HSE predicts that Mg2Ge2As3P (#5) has a net magnetic moment of 0.00 μB per formula unit.
r²SCAN+rVV10 gives ScMg2AgSe4 (#65) a net magnetic moment of 0.00 μB per formula unit.